Calculated properties

Crystal & Space group & Functional & Result \\
\hline
Ni9Si2Sb & P4/mmm & DFT (r2SCAN) & unit cell volume 133.4 Å³; number of formula units Z 1 \\
orthorhombic ThRh & Cmcm, #63 & DFT (r2SCAN) & cell volume 185.7 Å³; number of atoms in the cell 8 \\
cubic SrSiO$_{3}$ & Pm-3m, #221 & GAM & cell volume V (Z = 1) 50.86 Å³ \\
orthorhombic ZnPt$_{2}$RhO$_{6}$ & Cmmm, #65 & DFT (r2SCAN) & volume of the conventional unit cell (Z = 2) 222.0 Å³; volume per atom 11.10 Å³ \\